| Compound | Space group | Functional | Remark | Result |
|---|---|---|---|---|
| film of hexagonal Pt2B(10-10) on hexagonal AlN(10-10) | - | r2SCAN+rVV10 with HSE06 band edges | this method failed a lab check: a barrier's change between two metals on one substrate | Schottky barrier to the conduction band 3.12 eV; Schottky barrier to the valence band 2.53 eV |
| monoclinic silver manganese vanadium oxide (Ag2Mn3V3O12) | C2/c | r2SCAN+U | - | magnetic polarization J 0.66 T |
| tetragonal Cs2TeI2Cl4 | I4/mmm | r2SCAN+rVV10 | - | calculated bandgap energy 1.83 eV |
| tetragonal magnesium copper scandium sulfide (Mg2CuScS4) | I-42m | r2SCAN-L | - | formation energy per atom -1.43 eV per atom |